LaYZnGaGeAsO2 (R3m); r²SCAN+rVV10; volume of the conventional unit cell (hexagonal axes): 444.0 Å³; number of formula units Z: 3
garnet-type Ca3In2Si3O12; r²SCAN; volume of the conventional unit cell (160 atoms): 1875 Å³
GaAsSe3 (Cmc21); rev-vdW-DF2; volume of the conventional unit cell (Z = 4): 460.2 Å³
NaZr2BiTe2 (R-3m); r²SCAN; volume of the conventional unit cell (hexagonal axes): 506.2 Å³; number of formula units Z: 3; volume per atom: 28.12 Å³